Simulation summary

compound; symmetry; method; result
Rb2Sb4S7; P-1; r2SCAN+rVV10; unit cell volume (26 atoms) 787.0 Å³
rhombohedral indium tin antimonide (InSnSb₂); R3̄m; hybrid DFT (HSE06); "unit cell volume (hexagonal axes, 12 atoms) 339.0 Å³; volume per atom 28.25 Å³"
cubic Ca-Y-Pd compound CaYPd₂; Fm3̄m; DFT (PBE); "unit cell volume 347.8 Å³; number of formula units Z 4; volume per atom 21.74 Å³"
monoclinic yttrium chromium silicide (Y₂Cr₂Si₃); C2/m; PET-OMat-S (machine-learned potential); unit cell volume (Z = 2) 265.4 Å³
monoclinic nickel zinc boride (Ni₂ZnB); C2/m; DFT (r2SCAN); "unit cell volume 157.9 Å³; number of atoms in the cell 16"
orthorhombic lutetium palladium boride (Lu₂Pd₅B₄); Fmmm; DFT (PBEsol); "unit cell volume (Z = 4) 577.9 Å³; volume per atom 13.13 Å³"
orthorhombic Pt-Cd compound Pt₅Cd; Cmmm; SevenNet-0 (machine-learned potential); "unit cell volume 197.4 Å³; number of atoms in the cell 12"
orthorhombic Sr-Zn-Al compound Sr₂ZnAl₂; Immm; DFT (r2SCAN); "unit cell volume 270.2 Å³; number of formula units Z 2; volume per atom 27.02 Å³"
tetragonal magnesium silver tin selenide (MgAg₂SnSe₄); I4̄2m; rMS-RPBEl; "unit cell volume 449.3 Å³; number of atoms in the cell 16; volume per atom 28.08 Å³"
orthorhombic gadolinium molybdenum oxide (Gd₄Mo₄O₁₁); Pbam; DFT (r2SCAN); "unit cell volume (Z = 4) 985.0 Å³; volume per atom 12.96 Å³"
tetragonal GeSeS; P4₂/nmc; DFT (r2SCAN); "unit cell volume 622.1 Å³; number of atoms in the cell 24"
tetragonal manganese titanium vanadium oxide (MnTiVO₄); P4₁22; r2SCAN+U; "unit cell volume 316.4 Å³; number of formula units Z 4"